Calculated properties

CuSeS in P213
functional: DFT-r2SCAN
calculated bandgap energy: 0.00 eV
experimental value: CuSeS (phase not stated): band gap = 0 eV (a metal, no gap)

CrB-type TaB
functional: HSE03
lowest optical-branch frequency at the BZ center (negative for an imaginary mode): 166.1 1/cm

Mg2Mn3O8 in C2/m, #12, 300 K
functional: r2SCAN+U
phonon frequency below which 50% of the heat is carried: 97 1/cm
phonon frequency below which 90% of the heat is carried: 222 1/cm

Mg30AlVO32 in P4/mmm, #123
functional: r2SCAN+U
density of states effective mass for electrons: 0.96 m_0
CB effective density of states at 300 K: 2.4e+19 cm^-3
energy of the next same-spin conduction band above the lowest conduction band: 1.31 eV
effective hole mass: 6.4 m_0
density of states effective mass of holes: 7.0 m_0
N_V (300 K): 4.7e+20 cm^-3

LiBiPd2O4 in P4/nmm
functional: DFT-r2SCAN
single-axis rms displacement u_rms (Li, 0 K): 0.078 Å
single-axis rms displacement u_rms (Bi, 0 K): 0.031 Å
single-axis rms displacement u_rms (Pd, 0 K): 0.034 Å
single-axis rms displacement u_rms (O, 0 K): 0.053 Å

Ag2HgSiS4 in Pmn21, #31
functional: DFT-r2SCAN
Pugh's ratio B/G: 3.86
longitudinal sound velocity v_L: 3.91 km s⁻¹
transverse elastic wave velocity v_t: 1.72 km s⁻¹
average sound velocity: 1.94 km s⁻¹
θ_Debye: 205 K
lower limit of lattice thermal conductivity: 0.51 W/m-K

Y2AuSi2 in P4/mbm, #127
functional: DFT-HSE06
remark: doubtful: it includes the strain energy of another functional's geometry
formation energy from the elements: -0.87 eV/atom

Ag7Ga2 in P-31m, #162
functional: DFT-r2SCAN
free-carrier plasma frequency: 7.26 eV
rms band velocity at the Fermi level: 11.2 ×10⁵ m/s
resistivity–mean free path product (ρλ): 11.0 ×10⁻¹⁶ Ω m²
minimum plasma energy ħω_p: 7.04 eV
maximum Drude plasma frequency: 7.66 eV
product of resistivity and electron mean free path along the most favourable axis: 11.0 ×10⁻¹⁶ Ω m²